monoclinic Sc8Ni2Ir [C2/m] was studied in r²SCAN, where its calculated band gap in the presence of spin-orbit coupling equals 0.00 eV.